compound  symmetry  functional  result
Nb4ZnSnC2  P-6m2  LDA  unit cell volume (Z = 1) 118.1 Å³
Sc2GaAlN4  C2/m  LDA  unit cell volume 156.5 Å³; number of formula units Z 2
CuAlTeSe  Cc  r²SCAN+rVV10  volume of the conventional unit cell 385.1 Å³; number of atoms in the cell 16; volume per atom 24.07 Å³
Rb2TlP  Amm2  MACE-MPA-0+D3(BJ) (machine-learned potential)  volume of the conventional unit cell (8 atoms) 288.8 Å³; volume per atom 36.11 Å³
Lu2C3N6  C2/m  r²SCAN  unit cell volume 264.8 Å³; number of atoms in the cell 22; volume per atom 12.04 Å³
MnCu4In  P63mc  r²SCAN  unit cell volume (12 atoms) 164.6 Å³
CaZr2N3  P-3m1  r²SCAN  volume of the unit cell 76.86 Å³; number of formula units Z 1; volume per atom 12.81 Å³
cerium monosilicide  Pnma  LDA  conventional cell volume 174.2 Å³; number of formula units Z 4; volume per atom 21.77 Å³
rubidium auride  Pm-3n  PBE  volume of the unit cell (12 atoms) 918.5 Å³; volume per atom 76.54 Å³
ZnSc6Se3S2  C2/m  r²SCAN  volume of the unit cell 467.5 Å³; number of atoms in the cell 24
β-tin selenide  Cmcm  r²SCAN+rVV10  unit-cell volume (Z = 4) 211.9 Å³; volume per atom 26.48 Å³
InBi3STe5  Cm  rVV10  cell volume (Z = 2) 698.8 Å³
Ti2Pt3  Cmcm  SOGGA  unit cell volume 301.8 Å³; number of formula units Z 4; volume per atom 15.09 Å³
Zr2TcRu  Fm-3m  r²SCAN  volume of the unit cell 278.6 Å³; number of formula units Z 4
Re2SbO6  C2/c  r²SCAN  unit-cell volume 435.2 Å³; number of atoms in the cell 36
CaB2CrO6  R-3  PBE+U  cell volume V (hexagonal axes) 314.1 Å³; number of atoms in the cell 30
SnSiO4  P-421m  LAK  unit-cell volume 119.2 Å³; number of atoms in the cell 12
Ce4O4Br3Cl  Amm2  r²SCAN+rVV10  cell volume V 484.6 Å³; number of formula units Z 2
BaSrTe2O8  P-3m1  SevenNet-0 (machine-learned potential)  unit cell volume 256.8 Å³; number of formula units Z 1
Li3CrH5  Cm  r²SCAN  volume of the conventional unit cell (18 atoms) 161.8 Å³
LiInRuH6  P312  PBEsol  conventional cell volume (9 atoms) 87.29 Å³
Ru3Ni2Co2  R-3m  MACE-MPA-0 (machine-learned potential)  unit cell volume (hexagonal axes, 21 atoms) 261.3 Å³
BaPdInGa  R3m  HSE06  cell volume V (hexagonal axes) 327.3 Å³; number of atoms in the cell 12
K3TeH  Pm-3m  PBEsol  volume of the conventional unit cell (Z = 1) 147.3 Å³; volume per atom 29.46 Å³